Simulation summary

## Al4As2PSb (Cm, #8)
GFN1-xTB (tight binding) results
conventional cell volume: 357.0 Å³
number of formula units Z: 2

## Ca2La2O5 (Cmcm, #63)
r²SCAN results
conventional cell volume (Z = 4): 565.9 Å³

## Al2As2BSb (Imm2, #44)
MACE-MPA-0 (machine-learned potential) results
conventional cell volume: 259.9 Å³
number of formula units Z: 2
volume per atom: 21.66 Å³

## Ir3Ni2 (C2/m, #12)
r²SCAN results
conventional cell volume: 128.0 Å³
number of atoms in the cell: 10

## AlCoNi2 (F-43m, #216)
r²SCAN results
conventional cell volume: 180.2 Å³
number of atoms in the cell: 16

## Al3MoTi2 (Cmmm, #65)
GGA-PBEsol results
conventional cell volume: 184.3 Å³
number of atoms in the cell: 12

## Hf2SiGe (Pmma)
GGA-PBE results
conventional cell volume: 164.3 Å³
number of formula units Z: 2
volume per atom: 20.53 Å³

## Al3B3Ga2N8 (Pm, #6)
PET-OMAD-S (machine-learned potential) results
conventional cell volume (Z = 1): 141.4 Å³
volume per atom: 8.839 Å³

## O2Y (P-1, #2)
HSEsol results
conventional cell volume: 117.4 Å³
number of atoms in the cell: 9

## BiCs2LiO3 (P213, #198)
HSE results
conventional cell volume (28 atoms): 716.0 Å³

## Bi2GaGe2Pt7 (I4/mmm, #139)
r²SCAN results
conventional cell volume: 468.0 Å³
number of formula units Z: 2

## Br6GeK2 (P21/c, #14)
r²SCAN results
conventional cell volume: 565.9 Å³
number of formula units Z: 2

## SC16 gallium(III) arsenide
WC results
conventional cell volume (16 atoms): 341.8 Å³
volume per atom: 21.36 Å³

## MgO16P4Sn2Zn (C2/m, #12)
SevenNet-0 (machine-learned potential) results
conventional cell volume: 580.7 Å³
number of formula units Z: 2

## WO3 (tungstic oxide) (Cmcm, #63)
r²SCAN results
conventional cell volume: 224.8 Å³
number of formula units Z: 4

## Si4TiZr (Amm2, #38)
GGA-PBEsol results
conventional cell volume: 181.7 Å³
number of formula units Z: 2
volume per atom: 15.14 Å³

## Sc3Zr (Pm-3m)
r²SCAN results
conventional cell volume: 96.68 Å³
number of atoms in the cell: 4

## Al8As7Sb (R3, #146)
r²SCAN results
conventional cell volume (hexagonal axes, 48 atoms): 1048 Å³

## HfNbSe2Te2 (Cm, #8)
HSE06+D3(BJ) results
conventional cell volume (Z = 2): 284.7 Å³

## CuAgI2 (P-4m2)
WC results
conventional cell volume: 118.9 Å³
number of formula units Z: 1

## 1T-titanium(IV) telluride
optB88-vdW results
conventional cell volume (3 atoms): 83.22 Å³
volume per atom: 27.74 Å³

## Cl4CsNbO (C2, #5)
r2SCAN+rVV10 results
conventional cell volume (Z = 2): 362.5 Å³

## C2H8N2O7V2Zn2 (P21, #4)
r2SCAN+U+rVV10 results
conventional cell volume: 448.5 Å³
number of formula units Z: 2

## BiCu3Se4 (P-43m, #215)
PET-OMat-S (machine-learned potential) results
conventional cell volume (Z = 1): 191.5 Å³